Calculated properties

formula; method; remark; result
Ta(110) on HfO2(210) (polar orthorhombic hafnia structure); r²SCAN+rVV10; this method failed a lab check: a work of adhesion's change between two substrates; "interfacial cleavage energy 1.88 J m-2; adhesion energy W_ad (capped at twice the metal's surface energy) 1.88 J m-2; equilibrium wetting angle θ_eq 110 °"
Fe₃O₄(100)/Pd(100) junction; r²SCAN+rVV10; -; "work of separation (WoS) 2.22 J m-2; smallest cross-interface atomic separation 2.42 Å; V_CPD -1.27 eV"
rhombohedral CuAlO₂(01-12)/SrTiO₃(110) junction; r²SCAN+rVV10; -; "work of separation (WoS) 0.823 J m-2; smallest cross-interface atomic separation 1.88 Å; interface dipole 0.861 eV"
Ag(111)/Pd₂Si(0001); r²SCAN+rVV10; -; "interfacial cleavage energy 2.23 J m-2; adhesion energy W_ad (capped at twice the metal's surface energy) 2.23 J m-2; equilibrium wetting angle θ_eq 37 °; interlayer distance at the interface 2.14 Å"
RhSi(100)/TiN(100) junction; r²SCAN+rVV10; -; "work of separation (WoS) 1.65 J m-2; smallest cross-interface atomic separation 1.94 Å; V_CPD 1.74 eV"
KCuO₂(010)/BaSnO₃(100) junction, lattice match 2; r²SCAN+rVV10; -; "work of separation (WoS) 0.950 J m-2; smallest cross-interface atomic separation 2.21 Å; interface dipole -3.29 eV"
MgO(100)/RuAs₂(101) junction; r²SCAN+rVV10; -; "work of separation (WoS) 0.53 J m-2; smallest cross-interface atomic separation 2.76 Å; interface dipole -0.91 eV"
YF₃(101)/GdNbO₄(010) junction; r²SCAN+rVV10; -; "work of separation (WoS) 0.93 J m-2; smallest cross-interface atomic separation 2.22 Å; interface dipole -0.09 eV"
Cu₃Au(111)/MoSi-ended Mo₃Si(001); r²SCAN+rVV10; -; "interfacial cleavage energy 3.35 J m-2; adhesion energy W_ad (capped at twice the metal's surface energy) 3.26 J m-2; equilibrium wetting angle θ_eq 0 °; interlayer distance at the interface 2.06 Å"
PtIn₂(111)/GaP(111)B junction; r²SCAN+rVV10; this method failed a lab check: work of separation; work of separation (WoS) 1.48 J m-2
TaN(10-10) [P-6m2]/Ni₃Se₂(10-11) junction; r²SCAN+rVV10; -; "work of separation (WoS) 1.18 J m-2; smallest cross-interface atomic separation 2.01 Å; V_CPD 0.735 eV"
LiCl(100)/ZnP₂(001) junction; r²SCAN+rVV10; -; "work of separation (WoS) 0.289 J m-2; smallest cross-interface atomic separation 2.80 Å; interface dipole -0.316 eV"